hexagonal ScSe [#187]
functional: PET-MAD-S 1.6 (machine-learned potential)
unit-cell volume (2 atoms): 41.27 Å³

zinc-blende InSb [#216]
functional: PBE+D3
volume of the conventional unit cell (8 atoms): 281.3 Å³